[DFT (r2SCAN)] Al₄CdP₄Te (R3m): conventional cell volume (hexagonal axes, 30 atoms) = 683.5 Å³
[r2SCAN+rVV10] AgGeMg₂PdSb (R3m): conventional cell volume (hexagonal axes) = 364.3 Å³, number of atoms in the cell = 18
[DFT (r2SCAN)] LaO₂TeY (I4mm): conventional cell volume (10 atoms) = 208.0 Å³
[DFT-LDA] HfN₂Ti (P6̄m2): conventional cell volume = 40.58 Å³, number of formula units Z = 1
[DFT (PBEsol)] SnZn₃ (R3̄m): conventional cell volume (hexagonal axes, Z = 3) = 216.0 Å³, volume per atom = 18.00 Å³
[DFT-LDA] AlB2-type TiB2 (P6/mmm): conventional cell volume = 24.47 Å³, number of formula units Z = 1, volume per atom = 8.155 Å³
[PBEsol+D3] Ca₃Se₂Te (P3̄m1): conventional cell volume = 160.0 Å³, number of atoms in the cell = 6
[r2SCAN+U] AlBe₄CuO₆ (R3̄m): conventional cell volume (hexagonal axes) = 281.2 Å³, number of formula units Z = 3, volume per atom = 7.810 Å³
[DFT (r2SCAN)] Ta3TiV2N6 (P-6): conventional cell volume (Z = 1) = 125.3 Å³, volume per atom = 10.44 Å³
[DFT (r2SCAN)] InNi₃PbS₂ (R3̄m): conventional cell volume (hexagonal axes) = 353.4 Å³, number of atoms in the cell = 21
[DFT (PBE)] CdO₄SnZn₂ (Amm2): conventional cell volume = 255.6 Å³, number of atoms in the cell = 16
[DFT (r2SCAN)] Ti2NbC3 (Pnma): conventional cell volume = 252.7 Å³, number of formula units Z = 4, volume per atom = 10.53 Å³
[DFT (r2SCAN)] B₂C₇W₈ (R3̄m): conventional cell volume (hexagonal axes, 51 atoms) = 521.7 Å³, volume per atom = 10.23 Å³
[r2SCAN+rVV10] ScBN2 (P3m1): conventional cell volume (Z = 1) = 41.67 Å³, volume per atom = 10.42 Å³
[r2SCAN+U] LaMnO₆SrW (I4̄): conventional cell volume (20 atoms) = 263.0 Å³, volume per atom = 13.15 Å³
[hybrid DFT (HSE06)] AlO₃Sc (R3c): conventional cell volume (hexagonal axes, 30 atoms) = 292.5 Å³
[optB88-vdW] CsRbInBr5 (Pmmm): conventional cell volume (8 atoms) = 318.2 Å³
[DFT (PBEsol)] GaInSe₃TeZn (P1): conventional cell volume (7 atoms) = 188.0 Å³, volume per atom = 26.85 Å³
[DFT (PBEsol)] LiAcFeH6 (P3m1): conventional cell volume = 86.18 Å³, number of atoms in the cell = 9
[DFT (r2SCAN)] Sc5NS4 (I4/m): conventional cell volume = 330.4 Å³, number of atoms in the cell = 20
[rVV10] F₃OW (Cmcm): conventional cell volume = 258.0 Å³, number of formula units Z = 4, volume per atom = 12.90 Å³
[DFT-LDA] AlO₃Y (R3̄c): conventional cell volume (hexagonal axes) = 293.9 Å³, number of formula units Z = 6, volume per atom = 9.795 Å³
[PET-OMat-S+D3(BJ) (machine-learned potential)] CdS (P6₃/mmc): conventional cell volume = 81.26 Å³, number of formula units Z = 2
[DFT (r2SCAN)] CsScSn (P4/nmm): conventional cell volume = 237.3 Å³, number of formula units Z = 2
[MS1] C₆Cs₂LiN₆Os (Fm3̄m): conventional cell volume = 1255 Å³, number of atoms in the cell = 64
[r2SCAN+SOC] NbTaTe₂ (P6̄2m): conventional cell volume = 258.3 Å³, number of formula units Z = 3
[DFT (PBEsol)] Li2Cu5S5 (C2): conventional cell volume (Z = 2) = 366.0 Å³, volume per atom = 15.25 Å³
[DFT (PBE)] HfOSe (F-43m): conventional cell volume = 209.7 Å³, number of formula units Z = 4
[DFT (PBE)] LiO₃Ta (Cmcm): conventional cell volume (Z = 4) = 290.8 Å³
[GFN1-xTB (tight binding)] GeSi (Pmm2): conventional cell volume = 185.2 Å³, number of formula units Z = 4
[DFT (PBEsol)] AuC₃Co₃Pd₂Y₆ (C2/m): conventional cell volume = 518.5 Å³, number of formula units Z = 2
[DFT (r2SCAN)] Pt2PdSi (Cmcm): conventional cell volume = 236.5 Å³, number of formula units Z = 4, volume per atom = 14.78 Å³